Formula  Symmetry  Method  Result
Ni8Al2Sb  C2/m  r2SCAN meta-GGA  conventional cell volume 257.2 Å³; number of atoms in the cell 22
palladium cobalt nickel germanide (PdCoNi2Ge2)  P-6m2  DFT (PBEsol)  volume of the unit cell 73.92 Å³; number of atoms in the cell 6; volume per atom 12.32 Å³
Bi3TeS2  P-3m1  rev-vdW-DF2  volume of the unit cell 358.3 Å³; number of formula units Z 2
MoCo3Pt4  I4/mmm  r²SCAN-L  unit-cell volume 224.1 Å³; number of formula units Z 2; volume per atom 14.01 Å³
ordered MnTe0.5Se0.5  R-3m  r2SCAN meta-GGA  unit cell volume (hexagonal axes) 266.6 Å³; number of atoms in the cell 12; volume per atom 22.22 Å³
PdCuSn2 intermetallic  R3  r2SCAN meta-GGA  cell volume V (hexagonal axes) 701.4 Å³; number of formula units Z 9
Co2NiSi6  Immm  MACE-MPA-0 (machine-learned potential)  volume of the conventional unit cell (Z = 2) 235.3 Å³; volume per atom 13.07 Å³
Zr2Ti3WC6  P4/mmm  PET-MAD-S 1.6 (machine-learned potential)  conventional cell volume 135.0 Å³; number of formula units Z 1